First-principles data

Task: estimate the r2SCAN meta-GGA result for orthorhombic BaLaSi [Pnma].
Answer: electrons per atom (filled shells, Si 3p) 3.4 and band centre from the Fermi level (filled shells, Si 3p) -1.68 eV

Task: estimate the DFT (PBEsol) result for orthorhombic TaTiWSi$_6$ [Fmm2].
Answer: bulk modulus 190 GPa

Task: estimate the r2SCAN meta-GGA result for monoclinic MnPaSeS$_2$ [P2$_1$/m].
Answer: mean Bader basin volume (Mn) 12.0 Å³, mean Bader basin volume (Pa) 19.8 Å³, mean Bader basin volume (Se) 29.2 Å³ and mean Bader basin volume (S) 24.6 Å³

Q: What does HSE06 with spin-orbit coupling give for Sn2SeS [P21/m]?
A: The excess of the least direct gap over the band gap by HSE06 with spin-orbit coupling is 0.17 eV and the narrowing of HSE06's band gap by spin-orbit coupling is 0.02 eV.

Task: estimate the WC result for Mg2HgBeTe4 [P3m1, #156].
Answer: formation energy -0.47 eV/atom

Q: What does r2SCAN meta-GGA give for Y2S3 [Pnma]?
A: The highest phonon frequency is 343 cm-1, the mean phonon frequency is 200 cm-1, the Debye temperature of the mean phonon frequency is 385 K, the widest phonon gap is 0 cm-1, the zero point energy is 37.3 meV/atom and the isochoric specific heat at 298 K is 0.418 J/(g K).

Q: What does r2SCAN+rVV10 give for monoclinic Tl$_2$YScTe$_4$ [P2/m]?
A: The electron density of states mass is 1.8 m_e, the effective density of conduction states at 300 K is 6.2e+19 per cm³, the distance to the next conduction band is 0.11 eV, the hole mass is 0.21 m_e, the hole density of states mass is 0.21 m_e and the effective density of valence states at 300 K is 2.4e+18 per cm³.

Task: estimate the r2SCAN+rVV10 result for monoclinic AgBi$_4$S$_7$ [Cm].
Answer: states at the Fermi level per eV per atom of its element (Ag 4d) 0.71, states at the Fermi level per eV per atom of its element (Bi 6s) 0.048, states at the Fermi level per eV per atom of its element (Bi 6p) 0.046 and states at the Fermi level per eV per atom of its element (S 3p) 0.43

Q: What does DFT (PBEsol) give for rhombohedral Mo$_2$Ru$_4$CuAl [R$\bar{3}$m]?
A: The phonon-limited resistivity at 300 K is 38.3 μΩ cm.

Q: What does r2SCAN meta-GGA give for monoclinic Bi$_5$Cu$_4$S$_{10}$ [C2/m]?
A: The permittivity at 633 nm (ε1) is 16 and the permittivity at 633 nm (ε2) is 6.5.

Q: What does r2SCAN meta-GGA give for trigonal SnPbMg$_2$Se$_2$Te$_2$ [P3m1] (superlattice with 2/2 periodicity)?
A: The calculated band gap is 1.12 eV.

Task: estimate the r2SCAN meta-GGA result for tetragonal TiNiPdZn [I$\bar{4}$m2].
Answer: reflectance (450 nm) 54 %, reflectance (550 nm) 57 %, reflectance (633 nm) 54 % and reflectance (650 nm) 54 %

Task: estimate the r2SCAN meta-GGA result for Hf2GaAl3 [R-3m].
Answer: plasma frequency 2.20 eV, rms Fermi velocity 3.72 ×10⁵ m/s, resistivity times mean free path 43.0 ×10⁻¹⁶ Ω m², lowest plasma frequency 2.12 eV, highest plasma frequency 2.35 eV and resistivity times mean free path along best axis 39.7 ×10⁻¹⁶ Ω m²

Q: What does r2SCAN meta-GGA give for hexagonal MgNi$_6$Si$_4$ [P$\bar{6}$m2]?
A: The field gradient Vzz (Mg) is -0.58 ×10²¹ V/m², the field gradient's asymmetry (Mg) is 0.00, the quadrupole coupling size (Mg) is 2.78 MHz and the highest NQR line (Mg) is 0.835 MHz.

Task: estimate the r2SCAN meta-GGA result for cubic Cs$_3$Ca$_4$F$_{12}$ [Im$\bar{3}$m].
Answer: states at the Fermi level per eV per atom of its element (Ca 3d) 0.012 and states at the Fermi level per eV per atom of its element (F 2p) 1.34

Task: estimate the r2SCAN meta-GGA result for orthorhombic NaCdVO$_4$ [Cmcm].
Answer: field gradient Vzz (V) -0.72 ×10²¹ V/m², field gradient's asymmetry (V) 0.08, quadrupole coupling size (V) 0.901 MHz and highest NQR line (V) 0.193 MHz